Simulation summary

Calculations on tetragonal LaNi2Si2 (I4/mmm) with r2SCAN meta-GGA yield a λ at the reflectance dip of 670 nm and a reflectivity at the dip wavelength of 38 %.